Computed values

When Rb2ThCl6 in P2_1/c, #14 is calculated with r2SCAN+rVV10, the normalized first moment of the occupied Cl 3p projected density of states about the VBM is -0.79 eV. When Sr11InSb9 in Iba2, #45 is calculated with r2SCAN+rVV10, the normalized first moment of the occupied Sb 5p projected density of states about the VBM is -1.54 eV. We ran r2SCAN+rVV10 on Sr2GeSe2S2 in P2_1/m, #11 and found that its normalized first moment of the occupied S 3p projected density of states about the VBM is -2.41 eV. When Ruddlesden–Popper Cs3Pb2Br7 is calculated with r2SCAN+rVV10, the normalized first moment of the occupied Br 4p projected density of states about the VBM is -2.22 eV. We ran r2SCAN+rVV10 on La2PdS3 in C2/c, #15 and found that its normalized first moment of the occupied S 3p projected density of states about the VBM is -2.88 eV. When K3BiAs6Se12 in P-3 is calculated with r2SCAN+rVV10, the normalized first moment of the occupied As 4s projected density of states about the VBM is -10.43 eV, the 4p-projected electron count per As site in the occupied bands is 2.9, the 4p-projected electron count per Se site in the occupied bands is 4.4 and the normalized first moment of the occupied Se 4p projected density of states about the VBM is -2.27 eV. We ran r2SCAN+rVV10 on Ba2TiSe2S2 in I4/mmm and found that its normalized first moment of the occupied S 3p projected density of states about the VBM is -2.75 eV. When Pb2YUS6 in R3, #146 is calculated with r2SCAN+rVV10, the normalized first moment of the occupied U 5f projected density of states about the VBM is -0.85 eV, the 3p-projected electron count per S site in the occupied bands is 4.6 and the normalized first moment of the occupied S 3p projected density of states about the VBM is -1.98 eV.